First-principles data

Ga₂SiS (space group P4̄m2, tetragonal), carriers: holes, per-atom: 0.1 by r2SCAN meta-GGA (remark: the doped crystal may be unstable) → superconducting T_c at 0.1 holes/atom (r2SCAN) 2.5 K, r2SCAN-based critical temperature for superconductivity in anisotropic theory under p-type doping of 0.1 holes per atom 2.5 K, r2SCAN λ_ep at a hole doping of 0.1 h⁺/atom 0.55, r2SCAN logarithmically averaged phonon energy ħω_log at a doping of 0.1 holes per atom 14.3 meV